GeMg2Pt4Zr (space group P4/mmm); rVV10; cell volume V 138.5 Å³; number of atoms in the cell 8
Hg3Cd4Te6I2 (space group Cm); r2SCAN+rVV10; cell volume V (30 atoms) 1070 Å³
C10H8I2N2Pt (space group C2/c); HSE06+D3; cell volume V 1221 Å³; number of atoms in the cell 92
lead(II) titanate (space group P4_122); DFT-PBE; cell volume V (Z = 4) 257.4 Å³
La2OTe2 (space group Ibam); DFT-PBEsol; cell volume V 544.1 Å³; number of formula units Z 4
Ta5W4Au (space group P4/mmm); DFT-r2SCAN; cell volume V (10 atoms) 170.4 Å³
Cu3Mn5 (space group I4/mmm); MACE-MPA-0 (machine-learned potential) (remark: not the ground state); cell volume V (16 atoms) 203.3 Å³; volume per atom 12.71 Å³
Ni2PtTe6 (space group R-3); PET-OMAD-S (machine-learned potential); cell volume V (hexagonal axes) 614.0 Å³; number of formula units Z 3; volume per atom 22.74 Å³
Ga3SiY6Zn2 (space group I4mm); DFT-r2SCAN; cell volume V 538.3 Å³; number of formula units Z 2
AgLuO (space group P4/nmm); DFT-HSE06; cell volume V 107.0 Å³; number of formula units Z 2
FeScF6 (space group Imma); r2SCAN+U; cell volume V (Z = 4) 599.0 Å³
ordered Hf0.25Zr0.75O2 (space group P4/mmm); MACE-MPA-0 (machine-learned potential); cell volume V 135.6 Å³; number of atoms in the cell 12